* calcium hafnate/calcium stannate interface (substrate: GdScO<sub>3</sub>(001)): a dielectric-dependent hybrid+SOC (remark: this method failed a lab check: barrier for electrons) electron barrier from the first layer into the second -2.13 eV